Calculated properties

rhombohedral SnZnO$_2$ (R3m, No. 160) by MACE-MPA-0 (machine-learned potential) => volume of the conventional unit cell (hexagonal axes, Z = 3) 186.8 Å³
orthorhombic TiHfW$_2$N$_4$ (Pmm2, No. 25) by r2SCAN => conventional cell volume 83.52 Å³, number of formula units Z 1
yavapaiite-type SrGeP$_2$O$_8$ (C2/m, No. 12) by PBEsol => conventional cell volume 293.3 Å³, number of atoms in the cell 24
Mg6Ni8ZnCd (Cmmm) by MACE-MPA-0 (machine-learned potential) (remark: doubtful: it relaxed to a cell whose proportions differ from the given one's by over 8%) => volume of the unit cell 448.9 Å³, number of formula units Z 2
D022-TiGa$_3$ by PET-OMat-S (machine-learned potential) => unit cell volume (8 atoms) 127.2 Å³
chalcopyrite MgSnAs2 (I-42d) by rev-vdW-DF2 => volume of the conventional unit cell 449.0 Å³, number of atoms in the cell 16
CdPb4S2Se3 (Imm2) by AM05 => unit cell volume 720.6 Å³, number of atoms in the cell 20, volume per atom 36.03 Å³
tetragonal Sc$_2$Co$_9$Ga (P4/mmm, No. 123) by PBEsol => unit cell volume (Z = 1) 142.4 Å³, volume per atom 11.87 Å³
hexagonal Cs$_3$AuS (P6$_3$/mmc, No. 194) by SevenNet-l3i5 (machine-learned potential) (remark: doubtful: it relaxed to a cell whose proportions differ from the given one's by over 8%) => conventional cell volume (10 atoms) 540.4 Å³, volume per atom 54.04 Å³
cubic Cu$_2$Te (Fm$\bar{3}$m, No. 225) by HSE06 => unit cell volume 236.0 Å³, number of atoms in the cell 12, volume per atom 19.67 Å³
trigonal ordered Hg$_{0.5}$Zn$_{0.5}$Te (P3m1, No. 156) by r2SCAN => unit cell volume (4 atoms) 127.3 Å³
monoclinic Cd$_4$SSe$_2$Te (Pm, No. 6) by PBEsol => unit cell volume (8 atoms) 228.9 Å³, volume per atom 28.61 Å³
monoclinic TaZr$_3$Si$_2$Ge$_2$ (Pm, No. 6) by LAK => cell volume V (8 atoms) 144.1 Å³, volume per atom 18.01 Å³
Zr2FeIr2CoAl2 (P-4m2) by PET-OMat-S (machine-learned potential) => conventional cell volume 120.7 Å³, number of atoms in the cell 8
MgCuSSe (P3m1) by vdW-DF-cx => cell volume 88.83 Å³, number of atoms in the cell 4, volume per atom 22.21 Å³
tetragonal Mg$_4$CoCu$_3$ (P4/mmm, No. 123) by LDA => volume of the conventional unit cell (8 atoms) 110.7 Å³, volume per atom 13.84 Å³
orthorhombic Ce$_2$Si$_7$ (Cmmm, No. 65) by MACE-MPA-0 (machine-learned potential) => conventional cell volume 315.8 Å³, number of atoms in the cell 18
VRh (Cmmm) by r2SCAN => unit-cell volume 107.0 Å³, number of formula units Z 4
monoclinic BiSb$_2$S$_5$ (C2/m, No. 12) by r2SCAN+rVV10 => unit cell volume (Z = 4) 802.9 Å³
monoclinic MgAg$_3$ZnGa (P2$_1$/m, No. 11) by r2SCAN => unit cell volume (12 atoms) 204.0 Å³
wurtzite AlAs (P63mc) by GFN1-xTB (tight binding) => conventional cell volume (Z = 2) 86.76 Å³
monoclinic TiIr$_2$NiSi$_4$ (Pm, No. 6) by PBE => unit-cell volume (Z = 1) 113.8 Å³
tetragonal MgPd$_7$Si$_2$ (I4/mmm, No. 139) by r2SCAN => unit cell volume 305.0 Å³, number of formula units Z 2
B1 YN by LDA => unit cell volume 112.1 Å³, number of atoms in the cell 8
Hf4CrFeAl6 (P-3m1) by r2SCAN => unit cell volume 201.6 Å³, number of formula units Z 1
RhAsS (P213) by TM => unit cell volume 193.5 Å³, number of formula units Z 4
rhombohedral NaLuTe$_2$ (R$\bar{3}$m, No. 166) by r2SCAN+rVV10 => volume of the unit cell (hexagonal axes, 12 atoms) 361.3 Å³, volume per atom 30.11 Å³
tetragonal Cs$_2$SCl$_4$Br$_2$ (I4/mmm, No. 139) by HSE06 => unit-cell volume 600.7 Å³, number of atoms in the cell 18, volume per atom 33.37 Å³
orthorhombic Ta$_5$MoSi$_8$ (Amm2, No. 38) by PBEsol => volume of the conventional unit cell (Z = 2) 412.5 Å³
wurtzite-stannite Ag2ZnGeS4 by PBEsol => volume of the conventional unit cell (16 atoms) 333.2 Å³, volume per atom 20.83 Å³
BaSr2IrO6 (C2/m) by MACE-MPA-0 (machine-learned potential) => unit-cell volume (20 atoms) 328.1 Å³
monoclinic Mg$_4$ZnHgO$_6$ (C2/m, No. 12) by BEEF-vdW => unit cell volume 260.9 Å³, number of atoms in the cell 24